DFT results

compound, symmetry, case, method, remark, result
HgInPTe, "R3m, #160", "(10-10) biaxial strain, ε_∥ = +3%, ε_⊥ = 0", HSE06, doubtful: the gap is so narrow that the bands may be crossed or inverted, calculated smallest direct gap 0.135 eV
ordered Mg0.125Cd0.875O, "P3m1, #156", "Cd-site In, Wyckoff site 1b, x = 1/3, y = 2/3, z = 0.49", HSE06, -, transition level above valence band (+1/0) 1.44 eV; transition level below conduction band (+1/0) 0.02 eV